r²SCAN+U predicts that BaMn2O4 (P21/m) has an enthalpy of formation of -2.38 eV per atom.
RPA@r²SCAN predicts that hexagonal BeLiAs (P6_3/mmc) has an enthalpy of formation of -0.56 eV per atom.
LDA gives trigonal ReNi2Te6 (P-31m) an enthalpy of formation of -0.06 eV per atom.
r²SCAN+U gives tetragonal Ni4Zn3Mg24CaO32 (I4/mmm) an enthalpy of formation of -2.69 eV per atom.
r2SCAN gives tetragonal Ga2BeTe4 (I-4) an enthalpy of formation of -0.43 eV per atom.
r²SCAN+rVV10 predicts that Sr2EuSe3 (P-3m1) has an enthalpy of formation of -2.37 eV per atom.
r2SCAN gives orthorhombic AgCa2GeSi2 (Fmmm) an enthalpy of formation of -0.53 eV per atom.
r²SCAN+rVV10 predicts that BiSb2Se4 (Cmcm) has an enthalpy of formation of -0.22 eV per atom.
r2SCAN predicts that cubic BiIrTi6 (Pm-3) has an enthalpy of formation of -0.38 eV per atom.
r²SCANh predicts that triclinic Sn8Zn7Cu15PbAgS32 (P1) has an enthalpy of formation of -0.57 eV per atom.
WC predicts that CsAlC2S6 (R-3) (remark: doubtful: it includes the strain energy of another functional's geometry) has an enthalpy of formation of -0.33 eV per atom.
r2SCAN predicts that tetragonal ordered Cd0.8Mg0.2Se (I-4m2) has an enthalpy of formation of -0.90 eV per atom.